Computed values

| compound | symmetry | method | result |
|---|---|---|---|
| AgSn | R-3m | r²SCAN | cell volume (hexagonal axes) 131.2 Å³; number of formula units Z 3; volume per atom 21.87 Å³ |
| AlCoY3 | C2/m | r²SCAN | cell volume 496.6 Å³; number of formula units Z 4 |
| B1 lead sulfide | - | SCAN+rVV10 | cell volume 209.1 Å³; number of formula units Z 4 |
| Ca2N4Sc3 | R-3m | r²SCAN | cell volume (hexagonal axes, Z = 3) 396.1 Å³; volume per atom 14.67 Å³ |